Calculated properties

Within PBE, BaLu2F8 (I222) is found to have a volume of the conventional unit cell (Z = 2) of 302.3 Å³.

HfZrTi2Pd2 (I4/mmm) was studied in PBEsol, where its volume of the conventional unit cell equals 416.4 Å³ and its number of formula units Z equals 4.

GeSn₄C (P3m1, #156) was studied in r2SCAN, where its volume of the conventional unit cell equals 164.0 Å³ and its number of formula units Z equals 1.

SnGe (F-43m) was studied in GFN1-xTB (tight binding), where its volume of the conventional unit cell (8 atoms) equals 226.3 Å³ and its volume per atom equals 28.29 Å³.

Within r²SCAN+SOC, Cd₅FeZr₆ (Immm, #71) is found to have a volume of the conventional unit cell (Z = 2) of 494.8 Å³.

SiF3 (P21/c) was studied in r²SCAN+rVV10, where its volume of the conventional unit cell (16 atoms) equals 222.2 Å³.

Nb₂Sr₃O₈ (R3̄, #148) was studied in r²SCAN+rVV10, where its volume of the conventional unit cell (hexagonal axes, Z = 3) equals 599.0 Å³ and its volume per atom equals 15.36 Å³.

NaRhO₅As (C2/c, #15) was studied in r2SCAN, where its volume of the conventional unit cell (32 atoms) equals 375.4 Å³.

Within r2SCAN, Cu₂Pt (P2₁/m, #11) is found to have a volume of the conventional unit cell of 77.80 Å³ and a number of atoms in the cell of 6.

Within PBEsol, TaCu2 (Fd-3m) is found to have a volume of the conventional unit cell (Z = 8) of 318.8 Å³ and a volume per atom of 13.28 Å³.

NiTi₃S₆ (R3̄, #148) was studied in PET-OMat-S (machine-learned potential), where its volume of the conventional unit cell (hexagonal axes) equals 509.0 Å³ and its number of formula units Z equals 3.

Sb2RuCoO6 (P4mm) was studied in LDA (remark: doubtful), where its volume of the conventional unit cell equals 114.1 Å³ and its number of formula units Z equals 1.

Er2CuB4O10 (P21/c) was studied in r²SCAN+U, where its volume of the conventional unit cell equals 302.9 Å³ and its number of atoms in the cell equals 34.

SnMg₂GeO₆ (R3, #146) was studied in SevenNet-0 (machine-learned potential), where its volume of the conventional unit cell (hexagonal axes, 30 atoms) equals 327.0 Å³.

Within r²SCAN+U, Cu₃Ag₅HP₄O₁₆ (C2/c, #15) is found to have a volume of the conventional unit cell (116 atoms) of 1378 Å³.

Y₂O₅Te (P1̄, #2) was studied in PBE, where its volume of the conventional unit cell equals 239.8 Å³, its number of formula units Z equals 2 and its volume per atom equals 14.99 Å³.

Ba2ZrGeO6 (P4/mmm) was studied in r2SCAN, where its volume of the conventional unit cell equals 133.5 Å³ and its number of formula units Z equals 1.

Within r2SCAN, GdZnSn (P63/mmc) is found to have a volume of the conventional unit cell of 141.6 Å³ and a number of formula units Z of 2.

Within HSE06, InVTiC (P6₃mc, #186) is found to have a volume of the conventional unit cell of 111.7 Å³, a number of atoms in the cell of 8 and a volume per atom of 13.96 Å³.

Within PBE, ordered Cs₀.₈Rb₀.₂Cl (I4/m, #87) is found to have a volume of the conventional unit cell of 859.8 Å³, a number of atoms in the cell of 20 and a volume per atom of 42.99 Å³.

Within r2SCAN, Ti₁₆Lu₁₅PbO₅₆ (R3̄m, #166) is found to have a volume of the conventional unit cell (hexagonal axes, 528 atoms) of 6030 Å³.

Al₈In₂N₈SbAs (P4̄, #81) was studied in PBEsol, where its volume of the conventional unit cell equals 272.6 Å³, its number of atoms in the cell equals 20 and its volume per atom equals 13.63 Å³.

B2 VRu (Pm-3m) was studied in CHGNet 0.3.0 (machine-learned potential), where its volume of the conventional unit cell equals 27.35 Å³, its number of atoms in the cell equals 2 and its volume per atom equals 13.67 Å³.

L12 Ni₃Ti was studied in WC, where its volume of the conventional unit cell equals 44.62 Å³ and its number of atoms in the cell equals 4.